Calculated properties

We ran r2SCAN on ordered Hf0.5Zr0.5O2 (P21, #4) and found that its mean coefficient of linear thermal expansion at 200 K is 5.5 ppm/K, its mean coefficient of linear thermal expansion at 300 K is 6.8 ppm/K, its mean coefficient of linear thermal expansion at 400 K is 7.5 ppm/K, its mean coefficient of linear thermal expansion at 500 K is 7.9 ppm/K, its mean coefficient of linear thermal expansion at 700 K is 8.3 ppm/K and its mean coefficient of linear thermal expansion at 1000 K is 8.5 ppm/K.
We ran r2SCAN on zircon-type ScVO4 (I41/amd) and found that its mean coefficient of linear thermal expansion at 1000 K is 7.4 ppm/K.
When BaTiO3 (P4mm) is measured, the linear thermal expansion coefficient is 10.2 10⁻⁶/K (ceramic, 296 K). We ran r2SCAN on rhombohedral barium titanate and found that its mean coefficient of linear thermal expansion at 100 K is 6.4 ppm/K, its mean coefficient of linear thermal expansion at 200 K is 9.2 ppm/K, its mean coefficient of linear thermal expansion at 300 K is 9.9 ppm/K, its mean coefficient of linear thermal expansion at 400 K is 10.2 ppm/K, its mean coefficient of linear thermal expansion at 500 K is 10.3 ppm/K and its mean coefficient of linear thermal expansion at 700 K is 10.4 ppm/K.
When farringtonite magnesium phosphate is calculated with r2SCAN, the mean coefficient of linear thermal expansion at 1000 K is 10.3 ppm/K.
We ran r2SCAN+rVV10 on CdI2-type zirconium diselenide and found that its mean coefficient of linear thermal expansion at 100 K is 11.3 ppm/K, its mean coefficient of linear thermal expansion at 200 K is 13.6 ppm/K, its mean coefficient of linear thermal expansion at 300 K is 14.1 ppm/K, its mean coefficient of linear thermal expansion at 400 K is 14.3 ppm/K, its mean coefficient of linear thermal expansion at 500 K is 14.4 ppm/K and its mean coefficient of linear thermal expansion at 700 K is 14.5 ppm/K.
We ran r2SCAN on BaZn2(BO3)2 (P212121) and found that its mean coefficient of linear thermal expansion at 100 K is 3.9 ppm/K, its mean coefficient of linear thermal expansion at 200 K is 6.5 ppm/K, its mean coefficient of linear thermal expansion at 300 K is 7.6 ppm/K, its mean coefficient of linear thermal expansion at 400 K is 8.3 ppm/K, its mean coefficient of linear thermal expansion at 500 K is 8.7 ppm/K and its mean coefficient of linear thermal expansion at 700 K is 9.2 ppm/K.